Computed values

r²SCAN+rVV10 gives PtTe2 on MoSTe a binding energy per unit area of 15.59 meV/Å², an interlayer distance d of 3.937 Å and an interfacial dipole step ΔV of 0.134 eV.

r2SCAN gives BaSnSi2O6 in No. 63 a conduction-band effective mass of 0.82 m_0.

Boltzmann equation in r²SCAN predicts that BeW6O12 in No. 146 (temperature: 300) has a r²SCAN-calculated mean κ_ph at 300 K of 17.7 W/m-K, a minimum principal component of κ_ph(300 K) from the BTE at the r²SCAN level of 16.86 W/m-K, a ratio of largest to smallest principal lattice thermal conductivity at 300 K from the phonon Boltzmann equation at the r²SCAN level of 1.15, a ⟨Γ/ω⟩ (phonon BTE, r2SCAN, 300 K) of 0.93 % and an off-diagonal share of the lattice thermal conductivity at 300 K from r2SCAN Boltzmann transport of 0.96 %.

MACE-MPA-0 (machine-learned potential) gives Ba2YZrO6 in No. 12 (-1.2% (001) biaxial strain) a minimum optical phonon frequency ω_min at the Γ point (imaginary modes negative) of 32.75 1/cm.

r²SCAN+rVV10 gives technetium trichloride (TcCl3) in No. 12 an E_exf of 15.5 meV/Å², an exfoliation energy of 56 meV/atom, a monolayer IP of 5.56 eV and a depth of the monolayer conduction band minimum below the vacuum level of 5.32 eV.

r²SCAN+rVV10 predicts that C10H4Cl2N2S in P-1 has an electron effective mass m_n* (density of states) of 6.0 m_0, an effective density of states in the conduction band at 300 K of 3.7e+20 per cm³, a ΔE to next CB of 0.14 eV, a valence-band hole effective mass of 1.9 m_0, an effective hole mass for density of states calculations of 2.7 m_0 and a valence band effective density of states N_v at 300 K of 1.1e+20 per cm³.

r²SCAN+rVV10 predicts that La4Te3S in No. 166 has a mean atoms-in-molecules (AIM) charge on La of 1.49 e, a mean atoms-in-molecules (AIM) charge on Te of -1.45 e and a mean atoms-in-molecules (AIM) charge on S of -1.62 e.

r2SCAN predicts that Cs3NpF6 in No. 12 has an electron effective mass m* along a direction tilted 9° from the reciprocal axis a* of 0.46 m_0, a conduction-band effective mass along b of 0.50 m_0 and an electron effective mass at 9° from the c axis of 0.56 m_0.